Simulation summary

compound  symmetry  case  theory  remark  result  experimental value
glassy Co77Ta12B11  -  -  r2SCAN meta-GGA  a learned potential made the glass  density ρ 10.3 g cm⁻³  -
CuGaSiSe4  I-4  -  r2SCAN meta-GGA  -  density ρ 4.86 g cm⁻³; signed distance to the hull of all other phases (positive above) 8 meV/atom; energy of cohesion 3.62 eV atom⁻¹  CuGaSiSe4 (tetragonal): density = 4.74 g/cm³
Bi3NbO5  Pc  -  r2SCAN+rVV10  -  density ρ 8.68 g cm⁻³; signed distance to the hull of all other phases (positive above) 158 meV/atom; energy of cohesion 4.85 eV atom⁻¹; density of states at the Fermi level 0.11 per eV per atom  -
Al2Si2O7  C2/c  -  r2SCAN+rVV10  -  density ρ 3.22 g cm⁻³; signed distance to the hull of all other phases (positive above) 13 meV/atom; energy of cohesion 6.56 eV atom⁻¹  Al2Si2O7 (metakaolinite): density = 2.6 g/cm³ (298 K)
SbCl5  P6_3/mmc  -  rev-vdW-DF2  -  density ρ 2.65 g cm⁻³; signed distance to the hull of all other phases (positive above) 29 meV/atom  -
KPtO3  Pn-3  -  r2SCAN meta-GGA  -  density ρ 6.62 g cm⁻³; signed distance to the hull of all other phases (positive above) 0 meV/atom; energy of cohesion 4.00 eV atom⁻¹; density of states at the Fermi level 0.27 per eV per atom  -
V8O15  P-1  -  r2SCAN meta-GGA  -  density ρ 4.71 g cm⁻³; signed distance to the hull of all other phases (positive above) 1 meV/atom; energy of cohesion 6.13 eV atom⁻¹; density of states at the Fermi level 0.27 per eV per atom  -
Sr2PdPt4As3  P-4m2  -  r2SCAN meta-GGA  -  density ρ 10.7 g cm⁻³  -
HfO0.8N0.8 glass  -  -  r2SCAN+rVV10  a learned potential made the glass  density ρ 10.1 g cm⁻³  -
SnV3O8  P1  -  r2SCAN+U  -  density ρ 5.36 g cm⁻³  -
C2H6CdCl2N10  P2_1/c  -  r2SCAN+rVV10  -  density ρ 2.47 g cm⁻³  -
62.5ZnO-23.9SnO2-7.4Ga2O3-6.2Al2O3 glass (mol%)  -  -  r2SCAN+rVV10  a learned potential made the glass  density ρ 5.593 g cm⁻³; E 104.972 GPa; ⟨CN_cation⟩ 4.661; bond length averaged over all bonds 1.979 Å; per-atom formation energy -1.861 eV atom⁻¹  -
InWO4  Pmn2_1  -  r2SCAN meta-GGA  -  density ρ 5.88 g cm⁻³; energy of cohesion 5.66 eV atom⁻¹  -
Hf4CuAl4C7  R-3m  -  r2SCAN meta-GGA  -  density ρ 8.30 g cm⁻³; energy of cohesion 6.66 eV atom⁻¹; density of states at the Fermi level 0.09 per eV per atom  -
glassy Fe55B30Ta15  -  -  r2SCAN meta-GGA  a learned potential made the glass  density ρ 9.500 g cm⁻³; per-atom formation energy -0.069 eV atom⁻¹  -
Ca2LuS3  P-3m1  -  DFT (PBEsol)  -  density ρ 4.671 g cm⁻³; mean nearest-neighbor separation 2.730 Å; length of lattice vector a 3.873 Å; lattice constant c 9.612 Å; mean distance d_avg of the 6 nearest atoms from the Lu site 2.693 Å  -
LaF  P4_2/m  -  r2SCAN meta-GGA  -  density ρ 5.89 g cm⁻³; signed distance to the hull of all other phases (positive above) 301 meV/atom; energy of cohesion 5.11 eV atom⁻¹; density of states at the Fermi level 0.38 per eV per atom  -
cubic double perovskite Sr2AlNbO6  -  +1.5% isotropic strain within the (001) plane  HSE06 hybrid DFT  -  density ρ 5.434 g cm⁻³; mean nearest-neighbor separation 2.093 Å; smallest first-neighbour distance of oxygen 1.882 Å; maximum distance from O to its first-shell neighbors 1.989 Å; out-of-plane strain ε⊥ for the (001) orientation -1.068 %  -
In2AlP3  Cc  -  r2SCAN meta-GGA  -  density ρ 4.06 g cm⁻³; signed distance to the hull of all other phases (positive above) 3 meV/atom; energy of cohesion 3.59 eV atom⁻¹  -
Ca2AlN4  I4/mmm  -  r2SCAN meta-GGA  -  density ρ 3.102 g cm⁻³; mean nearest-neighbor separation 2.053 Å; length of lattice vector a 3.787 Å; lattice constant c 12.18 Å; mean radius of the first coordination shell around the nitrogen site 1.911 Å  -
Pb2P3O10  Cm  -  r2SCAN+rVV10  -  density ρ 5.69 g cm⁻³; signed distance to the hull of all other phases (positive above) 58 meV/atom; energy of cohesion 5.10 eV atom⁻¹; density of states at the Fermi level 0.31 per eV per atom  -
AuSb2  Pnnm  NSP calculation  r2SCAN+rVV10  -  density ρ 9.33 g cm⁻³; energy of cohesion 3.16 eV atom⁻¹; density of states at the Fermi level 0.439 per eV per atom  AuSb2 (aurostibite, Pa-3): density = 9.98 g/cm³ (synthetic)
Li3CrV2O6  C2/m  -  r2SCAN+U+rVV10  -  density ρ 4.26 g cm⁻³; signed distance to the hull of all other phases (positive above) 7 meV/atom  -
Sc4FeAg3  P4/mmm  -  r2SCAN meta-GGA  -  density ρ 6.09 g cm⁻³  -